Calculated properties

Crystal; Symmetry; System; Method; Remark; Result
LiUO2(AsO4)·4H2O; P4/n; holes; r2SCAN+SOC; The holes are so heavy that they may hop rather than move in bands, which the calculation assumes; "900 K Seebeck coefficient when doped to 1e+18 carriers per cubic centimeter 780 μV/K; 900 K Seebeck coefficient when doped to 1e+19 carriers per cubic centimeter 582 μV/K; 900 K Seebeck coefficient when doped to 1e+20 carriers per cubic centimeter 383 μV/K; 900 K Seebeck coefficient when doped to 1e+21 carriers per cubic centimeter 179 μV/K"
SrAg₂F₈ (strontium silver fluoride); I422; electrons; HSE06+SOC; -; "900 K Seebeck coefficient when doped to 1e+18 carriers per cubic centimeter -824 μV/K; 900 K Seebeck coefficient when doped to 1e+19 carriers per cubic centimeter -625 μV/K; 900 K Seebeck coefficient when doped to 1e+20 carriers per cubic centimeter -427 μV/K; 900 K Seebeck coefficient when doped to 1e+21 carriers per cubic centimeter -228 μV/K"
Ag₂MgSnTe₄ (silver magnesium tin telluride); I4̄2m; holes; HSE06+SOC; -; "900 K Seebeck coefficient when doped to 1e+18 carriers per cubic centimeter 250 μV/K; 900 K Seebeck coefficient when doped to 1e+19 carriers per cubic centimeter 417 μV/K; 900 K Seebeck coefficient when doped to 1e+20 carriers per cubic centimeter 239 μV/K; 900 K Seebeck coefficient when doped to 1e+21 carriers per cubic centimeter 104 μV/K"
ZnY₂Se₄ spinel; -; holes; HSE06+SOC; -; "900 K Seebeck coefficient when doped to 1e+18 carriers per cubic centimeter 565 μV/K; 900 K Seebeck coefficient when doped to 1e+19 carriers per cubic centimeter 445 μV/K; 900 K Seebeck coefficient when doped to 1e+20 carriers per cubic centimeter 253 μV/K; 900 K Seebeck coefficient when doped to 1e+21 carriers per cubic centimeter 98 μV/K"
n = 2 Ruddlesden–Popper Hf₂Ba₃S₇; -; holes; r2SCAN+SOC; The undoped crystal's own electrons and holes change the coefficient by 10 μV/K or more up to 10¹⁸ per cm³ at 900 K, and the second set's often at heavier doping and lower temperature too. Those values hang on the gap, and on giving electrons and holes the same relaxation time. r2SCAN usually makes a gap too narrow. HSE06 gives these bands a gap of 1.49 eV; "900 K Seebeck coefficient when doped to 1e+18 carriers per cubic centimeter 262 μV/K; 900 K Seebeck coefficient when doped to 1e+19 carriers per cubic centimeter 570 μV/K; 900 K Seebeck coefficient when doped to 1e+20 carriers per cubic centimeter 383 μV/K; 900 K Seebeck coefficient when doped to 1e+21 carriers per cubic centimeter 201 μV/K"
Zn₃BeSe₄ (zinc beryllium selenide); P4̄3m; electrons; r2SCAN+SOC; -; "900 K Seebeck coefficient when doped to 1e+18 carriers per cubic centimeter -408 μV/K; 900 K Seebeck coefficient when doped to 1e+19 carriers per cubic centimeter -219 μV/K; 900 K Seebeck coefficient when doped to 1e+20 carriers per cubic centimeter -80 μV/K"
Sr₃MgPdO₆ (strontium magnesium palladium oxide); R3̄c; holes; r2SCAN+SOC; -; "900 K Seebeck coefficient when doped to 1e+18 carriers per cubic centimeter 822 μV/K; 900 K Seebeck coefficient when doped to 1e+19 carriers per cubic centimeter 623 μV/K; 900 K Seebeck coefficient when doped to 1e+20 carriers per cubic centimeter 425 μV/K; 900 K Seebeck coefficient when doped to 1e+21 carriers per cubic centimeter 228 μV/K"
θ-TaN; P6̄m2; electrons; HSE06+SOC; -; "900 K Seebeck coefficient when doped to 1e+18 carriers per cubic centimeter 50 μV/K; 900 K Seebeck coefficient when doped to 1e+19 carriers per cubic centimeter 40 μV/K; 900 K Seebeck coefficient when doped to 1e+20 carriers per cubic centimeter -52 μV/K; 900 K Seebeck coefficient when doped to 1e+21 carriers per cubic centimeter -102 μV/K"
CaMg2P2; P-3m1; holes; r2SCAN+SOC; -; "900 K Seebeck coefficient when doped to 1e+18 carriers per cubic centimeter 662 μV/K; 900 K Seebeck coefficient when doped to 1e+19 carriers per cubic centimeter 465 μV/K; 900 K Seebeck coefficient when doped to 1e+20 carriers per cubic centimeter 280 μV/K; 900 K Seebeck coefficient when doped to 1e+21 carriers per cubic centimeter 132 μV/K"
GaTaF₆ (gallium tantalum fluoride); Fm3̄m; electrons; r2SCAN+SOC; The electrons are so heavy that they may hop rather than move in bands, which the calculation assumes; "900 K Seebeck coefficient when doped to 1e+18 carriers per cubic centimeter -839 μV/K; 900 K Seebeck coefficient when doped to 1e+19 carriers per cubic centimeter -641 μV/K; 900 K Seebeck coefficient when doped to 1e+20 carriers per cubic centimeter -442 μV/K; 900 K Seebeck coefficient when doped to 1e+21 carriers per cubic centimeter -240 μV/K"
Zn(HSeO3)2·2H2O; P21/c; electrons; HSE06+SOC; -; "900 K Seebeck coefficient when doped to 1e+18 carriers per cubic centimeter -749 μV/K; 900 K Seebeck coefficient when doped to 1e+19 carriers per cubic centimeter -550 μV/K; 900 K Seebeck coefficient when doped to 1e+20 carriers per cubic centimeter -353 μV/K; 900 K Seebeck coefficient when doped to 1e+21 carriers per cubic centimeter -158 μV/K"
Cu2BeSiSe4; I-42m; electrons; r2SCAN+SOC; The undoped crystal's own electrons and holes change the coefficient by 10 μV/K or more up to 10¹⁸ per cm³ at 900 K, and the second set's often at heavier doping and lower temperature too. Those values hang on the gap, and on giving electrons and holes the same relaxation time. r2SCAN usually makes a gap too narrow. HSE06 gives these bands a gap of 1.63 eV; "900 K Seebeck coefficient when doped to 1e+18 carriers per cubic centimeter -558 μV/K; 900 K Seebeck coefficient when doped to 1e+19 carriers per cubic centimeter -423 μV/K; 900 K Seebeck coefficient when doped to 1e+20 carriers per cubic centimeter -238 μV/K; 900 K Seebeck coefficient when doped to 1e+21 carriers per cubic centimeter -117 μV/K"
Mg₆GeO₈; Fm3̄m; electrons; r2SCAN+SOC; -; "900 K Seebeck coefficient when doped to 1e+18 carriers per cubic centimeter -512 μV/K; 900 K Seebeck coefficient when doped to 1e+19 carriers per cubic centimeter -316 μV/K; 900 K Seebeck coefficient when doped to 1e+20 carriers per cubic centimeter -138 μV/K"
InTe (indium telluride); R3m; holes; r2SCAN+SOC; The undoped crystal's own electrons and holes change the coefficient by 10 μV/K or more up to 10¹⁸ per cm³ at 900 K, and the second set's often at heavier doping and lower temperature too. Those values hang on the gap, and on giving electrons and holes the same relaxation time. r2SCAN usually makes a gap too narrow. HSE06 gives these bands a gap of 0.90 eV; "900 K Seebeck coefficient when doped to 1e+18 carriers per cubic centimeter 203 μV/K; 900 K Seebeck coefficient when doped to 1e+19 carriers per cubic centimeter 307 μV/K; 900 K Seebeck coefficient when doped to 1e+20 carriers per cubic centimeter 144 μV/K"
InS; R3m; electrons; HSE06+SOC; -; "900 K Seebeck coefficient when doped to 1e+18 carriers per cubic centimeter -432 μV/K; 900 K Seebeck coefficient when doped to 1e+19 carriers per cubic centimeter -242 μV/K; 900 K Seebeck coefficient when doped to 1e+20 carriers per cubic centimeter -116 μV/K"
InVO4; Cmcm; electrons; r2SCAN+SOC; -; "900 K Seebeck coefficient when doped to 1e+18 carriers per cubic centimeter -814 μV/K; 900 K Seebeck coefficient when doped to 1e+19 carriers per cubic centimeter -616 μV/K; 900 K Seebeck coefficient when doped to 1e+20 carriers per cubic centimeter -418 μV/K; 900 K Seebeck coefficient when doped to 1e+21 carriers per cubic centimeter -225 μV/K"
CuYCaTe₂Se; Cmcm; electrons; r2SCAN+SOC; The undoped crystal's own electrons and holes change the coefficient by 10 μV/K or more up to 10¹⁸ per cm³ at 900 K, and the second set's often at heavier doping and lower temperature too. Those values hang on the gap, and on giving electrons and holes the same relaxation time. r2SCAN usually makes a gap too narrow. HSE06 gives these bands a gap of 1.01 eV; "900 K Seebeck coefficient when doped to 1e+18 carriers per cubic centimeter -280 μV/K; 900 K Seebeck coefficient when doped to 1e+19 carriers per cubic centimeter -379 μV/K; 900 K Seebeck coefficient when doped to 1e+20 carriers per cubic centimeter -199 μV/K; 900 K Seebeck coefficient when doped to 1e+21 carriers per cubic centimeter -68 μV/K"
C₆H₁₀CdCl₄N₂; P2₁/c; holes; r2SCAN+SOC; -; "900 K Seebeck coefficient when doped to 1e+18 carriers per cubic centimeter 728 μV/K; 900 K Seebeck coefficient when doped to 1e+19 carriers per cubic centimeter 530 μV/K; 900 K Seebeck coefficient when doped to 1e+20 carriers per cubic centimeter 334 μV/K; 900 K Seebeck coefficient when doped to 1e+21 carriers per cubic centimeter 148 μV/K"
PbB₄O₇; Pmn2₁; holes; r2SCAN+SOC; -; "900 K Seebeck coefficient when doped to 1e+18 carriers per cubic centimeter 748 μV/K; 900 K Seebeck coefficient when doped to 1e+19 carriers per cubic centimeter 549 μV/K; 900 K Seebeck coefficient when doped to 1e+20 carriers per cubic centimeter 354 μV/K; 900 K Seebeck coefficient when doped to 1e+21 carriers per cubic centimeter 176 μV/K"
beta-PbO₂; -; holes; HSE06+SOC; -; "900 K Seebeck coefficient when doped to 1e+18 carriers per cubic centimeter -29 μV/K; 900 K Seebeck coefficient when doped to 1e+19 carriers per cubic centimeter -15 μV/K; 900 K Seebeck coefficient when doped to 1e+20 carriers per cubic centimeter 127 μV/K; 900 K Seebeck coefficient when doped to 1e+21 carriers per cubic centimeter 228 μV/K"
NiYBC; P4/nmm; holes; HSE06+SOC; -; "900 K Seebeck coefficient when doped to 1e+18 carriers per cubic centimeter -9 μV/K; 900 K Seebeck coefficient when doped to 1e+19 carriers per cubic centimeter -9 μV/K; 900 K Seebeck coefficient when doped to 1e+20 carriers per cubic centimeter -10 μV/K; 900 K Seebeck coefficient when doped to 1e+21 carriers per cubic centimeter -10 μV/K"
Janus SnSeS; -; holes; r2SCAN+SOC; The undoped crystal's own electrons and holes change the coefficient by 10 μV/K or more up to 10¹⁸ per cm³ at 900 K, and the second set's often at heavier doping and lower temperature too. Those values hang on the gap, and on giving electrons and holes the same relaxation time. r2SCAN usually makes a gap too narrow. HSE06 gives these bands a gap of 1.48 eV; "900 K Seebeck coefficient when doped to 1e+18 carriers per cubic centimeter 384 μV/K; 900 K Seebeck coefficient when doped to 1e+19 carriers per cubic centimeter 586 μV/K; 900 K Seebeck coefficient when doped to 1e+20 carriers per cubic centimeter 396 μV/K; 900 K Seebeck coefficient when doped to 1e+21 carriers per cubic centimeter 216 μV/K"
elpasolite (AlNaK₂F₆); -; electrons; r2SCAN+SOC; -; "900 K Seebeck coefficient when doped to 1e+18 carriers per cubic centimeter -556 μV/K; 900 K Seebeck coefficient when doped to 1e+19 carriers per cubic centimeter -360 μV/K; 900 K Seebeck coefficient when doped to 1e+20 carriers per cubic centimeter -174 μV/K"
TiCoP (titanium cobalt phosphide); Pnma; electrons; HSE06+SOC; -; "900 K Seebeck coefficient when doped to 1e+18 carriers per cubic centimeter -18 μV/K; 900 K Seebeck coefficient when doped to 1e+19 carriers per cubic centimeter -18 μV/K; 900 K Seebeck coefficient when doped to 1e+20 carriers per cubic centimeter -22 μV/K; 900 K Seebeck coefficient when doped to 1e+21 carriers per cubic centimeter -48 μV/K"